[r2SCAN] La3PBr3 in I4_132, (100) face (remark: on (100), nearest to Br): r2SCAN activation energy for H2 dissociation from the gas phase = 0.387 eV
[r2SCAN] AgBi2RhO6 in R3: effective mass of holes in the a–b plane = 1.4 m_e, hole mass parallel to the c-axis = 3.2 m_e
[r2SCAN] ErFe2Si2 in I4/mmm, (001) biaxial strain, ε = +2%: magnetic moment per atom = 0.9 μB/atom
[r2SCAN] Cu2CoGeSe4 in I-4: me* in the ab plane = 0.51 m_e, electron m* (∥ c) = 0.55 m_e
[r²SCAN+rVV10 with HSE06 band edges] MgCdZn2Se4 in I-42m, v_Cd (remark: further charges may be stable): zero-phonon energy for electron capture at a centre of charge -1 = 1.16 eV, Franck-Condon shift dFC for capture of an electron by a center of charge -1 = 0.51 eV, mean phonon energy of the q → q − 1 electron-capture transition with q = -1 = 21 meV, lower bound on the HR factor for electron capture at charge -1 = 24.4, classical nonradiative multiphonon (NMP) barrier for electron capture in charge state -1 = 0.21 eV, peak photon energy emitted if electron capture by the -1 charge state is radiative = 0.65 eV
[r2SCAN] Mg6SeS5 in C2/m: vibrational free energy at 50 K = 40 meV atom⁻¹, vibrational free energy at 100 K = 38 meV atom⁻¹, vibrational free energy at 200 K = 26 meV atom⁻¹, vibrational free energy at 298 K = 3 meV atom⁻¹, vibrational free energy at 600 K = -108 meV atom⁻¹, vibrational free energy at 1000 K = -315 meV atom⁻¹
[r2SCAN] Ti3Ni4In in P4/mmm: V/N = 14 Å³/atom
[r²SCAN+rVV10] Ba2LaAl2Sb4 in C2/m: Re(ε) at 633 nm = 13, imaginary part of the dielectric function at 633 nm = 9.1
[r²SCAN+rVV10 with HSE06 band edges] WSeS/Mo0.25W0.75Se2 vdW heterojunction: CBM of WSeS relative to Mo0.25W0.75Se2 = -0.384 eV
[r2SCAN] orthorhombic vanadium hemicarbide: one-dimensional rms displacement of V atoms at 0 K = 0.037 Å, one-dimensional rms displacement of C atoms at 0 K = 0.050 Å
[BEEF-vdW] Ti2Pt2Cu2InAl in P-4m2: computed Eg = 0.0 eV
[HSE06 + spin-orbit coupling] ordered Mg0.5Hg0.5S in P3m1, hole carriers: Seebeck coefficient at room temperature and a carrier concentration of 1e+18 cm⁻³ = 590 uV/K, Seebeck coefficient at room temperature and a carrier concentration of 1e+19 cm⁻³ = 392 uV/K, Seebeck coefficient at room temperature and a carrier concentration of 1e+20 cm⁻³ = 202 uV/K, Seebeck coefficient at room temperature and a carrier concentration of 1e+21 cm⁻³ = 57 uV/K